Computed values

r2SCAN + spin-orbit coupling run on tetragonal Lu2Sr3O6 (No. 139), electrons finished: peak thermoelectric power factor per relaxation time at room temperature for a thermopower magnitude of 100 μV/K or more = 3.1 ×10¹⁰ W/(m K² s)